Th3P4-type U₃Sb₄ by r2SCAN+rVV10 → convex hull distance ΔE_hull 29 meV atom⁻¹, cohesive energy per atom 4.76 eV/atom, density of states at the Fermi energy 0.65 per eV per atom, Sommerfeld parameter γ from the bare DOS at EF 10.78 mJ/(mol K²), crystal density 10.22 g/cm³, formation energy with SOC -0.601 eV/atom; vs expt.: formation enthalpy = -450 kJ/mol (298.15 K, direct reaction calorimetry)
Pd₆Au₅S (Immm) by r²SCAN → convex hull distance ΔE_hull 56 meV atom⁻¹, cohesive energy per atom 3.84 eV/atom, density of states at the Fermi energy 0.37 per eV per atom, Sommerfeld parameter γ from the bare DOS at EF 10.6 mJ/(mol K²), crystal density 14.27 g/cm³, formation energy with SOC -0.115 eV/atom
Sc3Ni2RhSn3 (P-62m) by r²SCAN → convex hull distance ΔE_hull 15 meV atom⁻¹, cohesive energy per atom 4.80 eV/atom, density of states at the Fermi energy 0.36 per eV per atom, Sommerfeld parameter γ from the bare DOS at EF 7.56 mJ/(mol K²), crystal density 7.27 g/cm³, formation energy with SOC -0.727 eV/atom
NiIr₃O₆ (P2/m) by r²SCAN → convex hull distance ΔE_hull 147 meV atom⁻¹, cohesive energy per atom 5.10 eV/atom, density of states at the Fermi energy 0.29 per eV per atom, Sommerfeld parameter γ from the bare DOS at EF 6.9 mJ/(mol K²), crystal density 11.07 g/cm³, formation energy with SOC -0.822 eV/atom
Fe₂Ni₇Zn₂ (P1̄) by r²SCAN → convex hull distance ΔE_hull 100 meV atom⁻¹, cohesive energy per atom 4.15 eV/atom, density of states at the Fermi energy 0.63 per eV per atom, Sommerfeld parameter γ from the bare DOS at EF 16.3 mJ/(mol K²), crystal density 8.83 g/cm³
SrSn₂ (P6₃mc) by r²SCAN → convex hull distance ΔE_hull 0.0 meV atom⁻¹, cohesive energy per atom 3.38 eV/atom, density of states at the Fermi energy 0.07 per eV per atom, Sommerfeld parameter γ from the bare DOS at EF 0.51 mJ/(mol K²), crystal density 5.31 g/cm³, formation energy with SOC -0.605 eV/atom
Ti₂W₂Rh (I4/mmm) by r²SCAN → convex hull distance ΔE_hull 0.0 meV atom⁻¹, cohesive energy per atom 6.59 eV/atom, density of states at the Fermi energy 0.37 per eV per atom, Sommerfeld parameter γ from the bare DOS at EF 4.30 mJ/(mol K²), crystal density 12.22 g/cm³, formation energy with SOC -0.432 eV/atom
Zr₅Pd₄Zn (P4/mmm) by r²SCAN → convex hull distance ΔE_hull 82 meV atom⁻¹, cohesive energy per atom 5.16 eV/atom, density of states at the Fermi energy 0.84 per eV per atom, Sommerfeld parameter γ from the bare DOS at EF 19.9 mJ/(mol K²), crystal density 8.50 g/cm³
SrRhGa11 (C2/m) by r²SCAN → convex hull distance ΔE_hull 141 meV atom⁻¹, cohesive energy per atom 3.15 eV/atom, density of states at the Fermi energy 0.33 per eV per atom, Sommerfeld parameter γ from the bare DOS at EF 10.1 mJ/(mol K²), crystal density 6.61 g/cm³
Ca₃Ni₂Ge₄ (C2/m) by r²SCAN → convex hull distance ΔE_hull 40 meV atom⁻¹, cohesive energy per atom 4.06 eV/atom, density of states at the Fermi energy 0.48 per eV per atom, Sommerfeld parameter γ from the bare DOS at EF 10.26 mJ/(mol K²), crystal density 4.96 g/cm³
Ba₂Pd₂Pt (Immm) by r²SCAN → convex hull distance ΔE_hull 68 meV atom⁻¹, cohesive energy per atom 4.27 eV/atom, density of states at the Fermi energy 0.23 per eV per atom, Sommerfeld parameter γ from the bare DOS at EF 2.70 mJ/(mol K²), crystal density 8.98 g/cm³, formation energy with SOC -0.658 eV/atom
BaIn₂Sn₆ (Immm) by r²SCAN → convex hull distance ΔE_hull 158 meV atom⁻¹, cohesive energy per atom 3.03 eV/atom, density of states at the Fermi energy 0.43 per eV per atom, Sommerfeld parameter γ from the bare DOS at EF 9.09 mJ/(mol K²), crystal density 6.19 g/cm³, formation energy with SOC -0.100 eV/atom
Fe₂NiSi (I4/mmm) by r²SCAN → convex hull distance ΔE_hull 31 meV atom⁻¹, cohesive energy per atom 4.95 eV/atom, density of states at the Fermi energy 0.34 per eV per atom, Sommerfeld parameter γ from the bare DOS at EF 3.20 mJ/(mol K²), crystal density 7.42 g/cm³
Ca₂Au₅Zn₅ (Pmmm) by r²SCAN → convex hull distance ΔE_hull 17 meV atom⁻¹, cohesive energy per atom 2.88 eV/atom, density of states at the Fermi energy 0.37 per eV per atom, Sommerfeld parameter γ from the bare DOS at EF 10.6 mJ/(mol K²), crystal density 10.32 g/cm³, formation energy with SOC -0.504 eV/atom
RbPdNpSe₃ (P2₁/m) by r2SCAN+rVV10 → convex hull distance ΔE_hull 48 meV atom⁻¹, cohesive energy per atom 4.33 eV/atom, density of states at the Fermi energy 0.23 per eV per atom, Sommerfeld parameter γ from the bare DOS at EF 3.24 mJ/(mol K²), crystal density 6.36 g/cm³, formation energy with SOC -1.282 eV/atom
Y₃RhIr₂Zn₂In (Amm2) by r²SCAN → convex hull distance ΔE_hull 25 meV atom⁻¹, cohesive energy per atom 4.91 eV/atom, density of states at the Fermi energy 0.59 per eV per atom, Sommerfeld parameter γ from the bare DOS at EF 12.51 mJ/(mol K²), crystal density 9.39 g/cm³, formation energy with SOC -0.741 eV/atom
Y₂CoIr (Fm3̄m) by r²SCAN → convex hull distance ΔE_hull 54 meV atom⁻¹, cohesive energy per atom 5.57 eV/atom, density of states at the Fermi energy 0.33 per eV per atom, Sommerfeld parameter γ from the bare DOS at EF 3.08 mJ/(mol K²), crystal density 9.01 g/cm³, formation energy with SOC -0.531 eV/atom
Y₂MgCu₄Ga₃ (P4̄m2) by r²SCAN → convex hull distance ΔE_hull 50 meV atom⁻¹, cohesive energy per atom 3.81 eV/atom, density of states at the Fermi energy 0.55 per eV per atom, Sommerfeld parameter γ from the bare DOS at EF 13.1 mJ/(mol K²), crystal density 6.35 g/cm³
EuMg₅As₄ (P3̄m1) by r²SCAN → convex hull distance ΔE_hull 19 meV atom⁻¹, cohesive energy per atom 3.18 eV/atom, density of states at the Fermi energy 0.07 per eV per atom, Sommerfeld parameter γ from the bare DOS at EF 1.6 mJ/(mol K²), crystal density 4.19 g/cm³
Zr9Se2 (I41/amd) by r²SCAN → convex hull distance ΔE_hull 26 meV atom⁻¹, cohesive energy per atom 5.67 eV/atom, density of states at the Fermi energy 1.00 per eV per atom, Sommerfeld parameter γ from the bare DOS at EF 25.9 mJ/(mol K²), crystal density 6.67 g/cm³
Y2RuIrGa (Imm2) by r²SCAN → convex hull distance ΔE_hull 0.0 meV atom⁻¹, cohesive energy per atom 5.63 eV/atom, density of states at the Fermi energy 0.52 per eV per atom, Sommerfeld parameter γ from the bare DOS at EF 6.10 mJ/(mol K²), crystal density 8.98 g/cm³, formation energy with SOC -0.728 eV/atom
ScNiAl₃ (Pnma) by r²SCAN → convex hull distance ΔE_hull 36 meV atom⁻¹, cohesive energy per atom 4.47 eV/atom, density of states at the Fermi energy 0.45 per eV per atom, Sommerfeld parameter γ from the bare DOS at EF 5.30 mJ/(mol K²), crystal density 3.80 g/cm³
Zr₆ZnSn₂ (P6̄2m) by r²SCAN → convex hull distance ΔE_hull 17 meV atom⁻¹, cohesive energy per atom 5.12 eV/atom, density of states at the Fermi energy 0.93 per eV per atom, Sommerfeld parameter γ from the bare DOS at EF 19.80 mJ/(mol K²), crystal density 7.07 g/cm³, formation energy with SOC -0.438 eV/atom
Ba₂Pd₆AuP (C2/m) by r²SCAN → convex hull distance ΔE_hull 27 meV atom⁻¹, cohesive energy per atom 4.20 eV/atom, density of states at the Fermi energy 0.30 per eV per atom, Sommerfeld parameter γ from the bare DOS at EF 7.1 mJ/(mol K²), crystal density 8.74 g/cm³, formation energy with SOC -0.655 eV/atom